formula; space group; method; result
Ni3B (trinickel boride); Cmcm; DFT-r2SCAN; "mean Bader charge (Ni) 0.06 e; mean Bader charge (B) -0.17 e"
TcI3Cl; C2/m; r²SCAN+rVV10; "mean Bader charge (Tc) 1.10 e; mean Bader charge (I) -0.19 e; mean Bader charge (Cl) -0.53 e"
La6GaGe2; Immm; DFT-r2SCAN; "mean Bader charge (La) 0.84 e; mean Bader charge (Ga) -1.88 e; mean Bader charge (Ge) -1.58 e"
C6H20CuN10; P-1; r²SCAN+rVV10; "mean Bader charge (Cu) 1.06 e; mean Bader charge (C) 0.22 e; mean Bader charge (N) -0.62 e; mean Bader charge (H) 0.19 e"
Sc5Ag3; P4/mmm; DFT-r2SCAN; mean Bader charge (Ag) -1.73 e
Zr2CuGa2; C2/m; DFT-r2SCAN; "mean Bader charge (Zr) 1.40 e; mean Bader charge (Cu) -0.78 e; mean Bader charge (Ga) -1.00 e"
BaSr7Cu4Co4O24; Cm; r²SCAN+U; "mean Bader charge (Ba) 1.58 e; mean Bader charge (Sr) 1.64 e; mean Bader charge (Cu) 1.42 e; mean Bader charge (Co) 1.74 e; mean Bader charge (O) -1.07 e"
Ni3TeO6; R3; r²SCAN+U; "mean Bader charge (Ni) 1.36 e; mean Bader charge (Te) 3.36 e; mean Bader charge (O) -1.24 e"
Ca5ScZn6; Cmmm; DFT-r2SCAN; "mean Bader charge (Ca) 1.29 e; mean Bader charge (Sc) 1.41 e; mean Bader charge (Zn) -1.31 e"
VIr2Pt; Ama2; DFT-r2SCAN; "mean Bader charge (V) 1.41 e; mean Bader charge (Ir) -0.43 e; mean Bader charge (Pt) -0.55 e"
La3AuSnS7; P63; DFT-r2SCAN; "mean Bader charge (La) 1.95 e; mean Bader charge (Au) -0.01 e; mean Bader charge (Sn) 1.59 e; mean Bader charge (S) -1.06 e"
NiB2S4O16; C2/c; r²SCAN+U; "mean Bader charge (Ni) 1.53 e; mean Bader charge (B) 2.46 e; mean Bader charge (S) 4.09 e; mean Bader charge (O) -1.43 e"
Ca4MgZnGa2; R-3m; DFT-r2SCAN; "mean Bader charge (Ca) 1.28 e; mean Bader charge (Mg) 0.07 e; mean Bader charge (Zn) -1.17 e; mean Bader charge (Ga) -2.00 e"
La5Ni2Al; I4/mcm; DFT-r2SCAN; "mean Bader charge (La) 0.90 e; mean Bader charge (Ni) -1.42 e; mean Bader charge (Al) -1.66 e"
Ti2Nb3Ru; P63/mmc; DFT-r2SCAN; "mean Bader charge (Ti) 1.15 e; mean Bader charge (Nb) -0.13 e; mean Bader charge (Ru) -1.93 e"
PdZn2Al; P63/mmc; DFT-r2SCAN; "mean Bader charge (Pd) -1.99 e; mean Bader charge (Zn) 0.17 e; mean Bader charge (Al) 1.64 e"
C14H18Br2I2N2; P-1; r²SCAN+rVV10; "mean Bader charge (C) 0.13 e; mean Bader charge (H) 0.06 e; mean Bader charge (N) -1.31 e; mean Bader charge (I) 0.30 e; mean Bader charge (Br) -0.47 e"
YMnAl; Imma; DFT-r2SCAN; "mean Bader charge (Y) 1.42 e; mean Bader charge (Mn) -0.72 e; mean Bader charge (Al) -0.70 e"
LaCuW2O8; P-1; DFT-r2SCAN; "mean Bader charge (La) 2.30 e; mean Bader charge (Cu) 0.82 e; mean Bader charge (W) 3.05 e; mean Bader charge (O) -1.15 e"
RbAgPuSeS2; P21/m; r²SCAN+rVV10; "mean Bader charge (Rb) 0.82 e; mean Bader charge (Ag) 0.24 e; mean Bader charge (Pu) 1.91 e; mean Bader charge (Se) -0.78 e; mean Bader charge (S) -1.09 e"
Pa3Ru2RhGa3; P-62m; DFT-r2SCAN; "mean Bader charge (Pa) 1.43 e; mean Bader charge (Ru) -1.35 e; mean Bader charge (Rh) -1.24 e; mean Bader charge (Ga) -0.12 e"
La7Co2In2; Cmmm; DFT-r2SCAN; "mean Bader charge (La) 0.93 e; mean Bader charge (Co) -1.78 e; mean Bader charge (In) -1.46 e"
MoPt2Ge2Si; Pmc21; DFT-r2SCAN; "mean Bader charge (Mo) 0.52 e; mean Bader charge (Pt) -0.95 e; mean Bader charge (Ge) 0.18 e; mean Bader charge (Si) 1.02 e"
LaZnGa4; P6/mmm; DFT-r2SCAN; "mean Bader charge (La) 1.39 e; mean Bader charge (Zn) 0.08 e; mean Bader charge (Ga) -0.37 e"